Computed values

r²SCAN+rVV10 shifted to the HSE06 gap predicts that monoclinic C$_{22}$H$_{17}$N (C2, no. 5) has a zero-frequency electronic refractive index of 1.88, a high-frequency dielectric constant of 3.52, a n at 589 nm of 1.96, a birefringence in the long-wavelength limit of 0.327, a Δn(589 nm) of 0.424 and an Abbe value of 13.
r²SCAN+rVV10 shifted to the HSE06 gap predicts that CaMgSnAs2 (Cmc21) has a zero-frequency electronic refractive index of 3.27, a high-frequency dielectric constant of 10.7, a n at 589 nm of 4.01, a birefringence in the long-wavelength limit of 0.086, a Δn(589 nm) of 0.319 and a threshold energy for direct absorption of 1 per micrometer of 1.44 eV.
r²SCAN+U shifted to the HSE06 gap predicts that BaCaTiF7 (P21/c) has a zero-frequency electronic refractive index of 1.52, a high-frequency dielectric constant of 2.32, a n at 589 nm of 1.53, a birefringence in the long-wavelength limit of 0.025, a Δn(589 nm) of 0.026 and an Abbe value of 79.
r²SCAN+rVV10 shifted to the HSE06 gap predicts that monoclinic C$_{8}$H$_{16}$FeN$_{4}$Na$_{2}$O$_{4}$S$_{2}$ (P2$_{1}$/c, no. 14) has a zero-frequency electronic refractive index of 1.67, a high-frequency dielectric constant of 2.80, a n at 589 nm of 1.69, a birefringence in the long-wavelength limit of 0.067, a Δn(589 nm) of 0.070 and an Abbe value of 46.
r²SCAN+rVV10 shifted to the HSE06 gap predicts that TlAsTe2 (R3m) has a zero-frequency electronic refractive index of 5.25, a high-frequency dielectric constant of 27.6, a n at 589 nm of 6.35, a birefringence in the long-wavelength limit of 0.476, a Δn(589 nm) of 1.105 and a threshold energy for direct absorption of 1 per micrometer of 1.07 eV.
r²SCAN shifted to the HSE06 gap predicts that orthorhombic anhydrous magnesium sulfate (MgSO$_{4}$) (Pmn2$_{1}$, no. 31) has a zero-frequency electronic refractive index of 1.62, a high-frequency dielectric constant of 2.62, a n at 589 nm of 1.63, a birefringence in the long-wavelength limit of 0.030, a Δn(589 nm) of 0.031 and an Abbe value of 91. Experimentally, MgSO4 (orthorhombic) has a refractive index of 1.56 (at 589 nm, 298 K).
r²SCAN shifted to the HSE06 gap predicts that Li4Sn3S8 (R-3m) has a zero-frequency electronic refractive index of 2.39, a high-frequency dielectric constant of 5.71, a n at 589 nm of 2.54, a birefringence in the long-wavelength limit of 0.113, a Δn(589 nm) of 0.155 and a threshold energy for direct absorption of 1 per micrometer of 2.61 eV.
r²SCAN shifted to the HSE06 gap predicts that trigonal MgCdS$_{2}$ (P3m1, no. 156) has a zero-frequency electronic refractive index of 2.30, a high-frequency dielectric constant of 5.30, a n at 589 nm of 2.43, a birefringence in the long-wavelength limit of 0.127, a Δn(589 nm) of 0.154 and a threshold energy for direct absorption of 1 per micrometer of 2.75 eV.
r²SCAN+U+rVV10 shifted to the HSE06 gap gives triclinic (NH$_{4}$)$_{2}$Co(H$_{2}$P$_{2}$O$_{7}$)$_{2}$·2H$_{2}$O (P$\bar{1}$, no. 2) a zero-frequency electronic refractive index of 1.55, a high-frequency dielectric constant of 2.40, a n at 589 nm of 1.56, a birefringence in the long-wavelength limit of 0.044, a Δn(589 nm) of 0.045 and an Abbe value of 80.
r²SCAN shifted to the HSE06 gap gives ThH2Se (Pmmn, no. 59) a zero-frequency electronic refractive index of 2.94, a high-frequency dielectric constant of 8.63, a n at 589 nm of 3.19, a birefringence in the long-wavelength limit of 0.136, a Δn(589 nm) of 0.214 and a threshold energy for direct absorption of 1 per micrometer of 2.96 eV.
r²SCAN+rVV10 shifted to the HSE06 gap gives rhombohedral Li$_{2}$InSbBr$_{6}$ (R$\bar{3}$, no. 148) a zero-frequency electronic refractive index of 2.19, a high-frequency dielectric constant of 4.78, a n at 589 nm of 2.39, a birefringence in the long-wavelength limit of 0.054, a Δn(589 nm) of 0.078 and a threshold energy for direct absorption of 1 per micrometer of 2.55 eV.
r²SCAN+rVV10 shifted to the HSE06 gap predicts that monoclinic K$_{3}$Dy$_{2}$YTe$_{6}$ (C2/m, no. 12) has a zero-frequency electronic refractive index of 2.48, a high-frequency dielectric constant of 6.17, a n at 589 nm of 2.77, a birefringence in the long-wavelength limit of 0.167, a Δn(589 nm) of 0.295 and a threshold energy for direct absorption of 1 per micrometer of 2.93 eV.